DFT results

crystal	space group	functional	result
Np<sub>3</sub>LaTl<sub>4</sub>O<sub>12</sub>	Im-3m, No. 229	r2SCAN shifted to the HSE06 gap	static refractive index n(0) 2.25; clamped-ion dielectric permittivity ε(∞) 5.05; real refractive index (589 nm) 2.33; V<sub>d</sub> 15; direct optical absorption onset E<sub>onset</sub> at 1 μm⁻¹ 2.95 eV; computed excess of the optical onset over the energy gap 0.20 eV
Ca3As2	R-3c	r2SCAN+rVV10 shifted to the HSE06 gap	static refractive index n(0) 2.65; clamped-ion dielectric permittivity ε(∞) 7.02; real refractive index (589 nm) 3.25; long-wavelength Δn 0.100; birefringence Δn at 589 nm 0.293; direct optical absorption onset E<sub>onset</sub> at 1 μm⁻¹ 1.96 eV
NbMnF<sub>6</sub>	P-1, No. 2	r2SCAN+U shifted to the HSE06 gap	static refractive index n(0) 1.53; clamped-ion dielectric permittivity ε(∞) 2.34; real refractive index (589 nm) 1.55; long-wavelength Δn 0.018; birefringence Δn at 589 nm 0.020; direct optical absorption onset E<sub>onset</sub> at 1 μm⁻¹ 2.42 eV
AgAsO<sub>4</sub>	C2/c, No. 15	r2SCAN shifted to the HSE06 gap	static refractive index n(0) 2.14; clamped-ion dielectric permittivity ε(∞) 4.57; real refractive index (589 nm) 2.31; long-wavelength Δn 0.347; birefringence Δn at 589 nm 0.408; V<sub>d</sub> 7.5